DFT results

| compound | symmetry | case | theory | remark | result |
|---|---|---|---|---|---|
| F | P63/m | at 4 GPa | CHGNet 0.3.0+D3(BJ) (machine-learned potential) | doubtful: it relaxed to a cell whose proportions differ from the given one's by over 8% | lowest ω_opt(Γ) (< 0 if imaginary) 46.06 1/cm |
| C40 chromium disilicide | P6₂22 | +4.5% uniaxial strain along [11-20] | DFT (PBEsol) | - | lowest ω_opt(Γ) (< 0 if imaginary) 196.5 1/cm |
| KLi₂P | R3m | - | DFT (PBEsol) | - | lowest ω_opt(Γ) (< 0 if imaginary) 68.99 1/cm; κ_l,avg (300 K) 3.266 W/(m K); 300 K lattice thermal conductivity (LTC) transverse to the c axis 3.602 W/(m K); κ_L,c(300 K) 2.594 W/(m K); average κ_L at 300 K (isotopically pure) 3.317 W/(m K) |
| Cs₂MgI₂Cl₂ | I4/mmm | -0.75% uniaxial strain along [100] | DFT (PBEsol) | - | lowest ω_opt(Γ) (< 0 if imaginary) 35.14 1/cm; orientationally averaged electronic relative permittivity ε_r,∞ 3.290; directionally averaged long-wavelength refractive index 1.814 |
| TlCdFCl₂ | P2₁/m | - | r2SCAN+rVV10 | - | lowest ω_opt(Γ) (< 0 if imaginary) 36.16 1/cm |
| CsHgInI6 | P312 | - | PET-MAD-S 1.6 (machine-learned potential) | - | lowest ω_opt(Γ) (< 0 if imaginary) 19.39 1/cm |
| Sr₂GeSe₄ | P2₁/m | on the lattice of Sr2GeS4 | r2SCAN meta-GGA | - | lowest ω_opt(Γ) (< 0 if imaginary) -30.42 1/cm; orientationally averaged electronic relative permittivity ε_r,∞ 5.999; directionally averaged long-wavelength refractive index 2.449 |
| CsSrBi | P4/nmm | - | PBEsol+D3(BJ) | - | lowest ω_opt(Γ) (< 0 if imaginary) 40.19 1/cm |
| silicon carbide | C2/m | -3.6% uniaxial strain along [100], other dimensions held | PET-OMat-S (machine-learned potential) | - | lowest ω_opt(Γ) (< 0 if imaginary) 206.9 1/cm |
| Ba3NF3 | P21/m | - | HSE06 hybrid DFT | - | lowest ω_opt(Γ) (< 0 if imaginary) 39.09 1/cm |
| CaTc₂O₈ | P3̄m1 | - | vdW-DF2 | - | lowest ω_opt(Γ) (< 0 if imaginary) 28.03 1/cm |
| Sr2BaBN3 | P4/mmm | - | PET-OMAD-S (machine-learned potential) | - | lowest ω_opt(Γ) (< 0 if imaginary) 60.08 1/cm |
| BiSbTe₅ | Cm | -1% uniaxial strain along [010] | PET-MAD-S 1.6+D3(BJ) (machine-learned potential) | - | lowest ω_opt(Γ) (< 0 if imaginary) 36.69 1/cm |
| Mg₅SSeTe₃ | R3m | -0.8% uniaxial strain along [0001] | DFT (PBEsol) | - | lowest ω_opt(Γ) (< 0 if imaginary) 25.61 1/cm; orientationally averaged electronic relative permittivity ε_r,∞ 5.280; directionally averaged long-wavelength refractive index 2.298; birefringence n_∥ − n_⊥ relative to the optic axis -0.009 |
| UV₂ | Fd3̄m | - | SevenNet-0 (machine-learned potential) | - | lowest ω_opt(Γ) (< 0 if imaginary) 54.64 1/cm |
| Cd₂Al₂S₂Se₃ | P3̄m1 | on the lattice of Mg2Al2S2Se3 | HSE06+D3 | - | lowest ω_opt(Γ) (< 0 if imaginary) 38.91 1/cm |